Calculated properties

According to r2SCAN+rVV10, C14H18O8 (P21) has a CBM effective mass of 23.00 m₀.
At the DFT (r2SCAN) level, zinc-blende ZnS shows a fixed-lattice dE_VBM/dT at 300 K of 0.19 meV/K, a zero-point renormalization of the valence band maximum at fixed lattice parameters of 54 meV and an electron–phonon renormalisation of the valence band maximum at 300 K with fixed lattice parameters of 90 meV.